First-principles data

We ran rVV10 on Mo1 S2 Se2 W1 [#187] and found that its bulk modulus B0 is 55 GPa.

When C4H8CuO6 [#2] is calculated with r2SCAN+rVV10, the average volume per atom is 9.3 Å³ per atom.

When Sr2Pd4Ge3Sb [P-4m2] is calculated with DFT-r2SCAN, the real part of the dielectric function at 633 nm is -9.1 and the ε2 at 633 nm is 11.

When As4 Mg1 Ni6 [#187] is calculated with DFT-r2SCAN, the average volume per atom is 13.3 Å³ per atom.